| compound | space group | method | result |
|---|---|---|---|
| SrMgZnSi2 | I-4m2 | DFT-r2SCAN | unit cell volume (Z = 2) 206.5 Å³ |
| CrNbN$_2$ | R$\bar{3}$m | DFT-PBEsol | volume of the unit cell (hexagonal axes) 113.2 Å³; number of formula units Z 3 |
| KMg$_4$SbBi$_2$ | P4/mmm | DFT-PBEsol | unit cell volume 245.6 Å³; number of atoms in the cell 8 |
| NaSbSe2 | Fd-3m | DFT-r2SCAN | volume of the conventional unit cell (Z = 16) 1645 Å³ |
| Zr$_2$ZnAl | Pmmm | DFT (LDA) | volume of the conventional unit cell (4 atoms) 70.79 Å³ |
| ZnCd$_3$Se$_4$ | Amm2 | DFT-PBEsol | volume of the conventional unit cell (16 atoms) 446.6 Å³; volume per atom 27.91 Å³ |
| Ga$_7$N$_2$P$_3$As$_2$ | Imm2 | rSCAN | unit-cell volume 504.2 Å³; number of atoms in the cell 28 |
| Li$_2$ZnSiGeO$_6$ | P2 | DFT-PBE | unit cell volume 150.9 Å³; number of atoms in the cell 11; volume per atom 13.72 Å³ |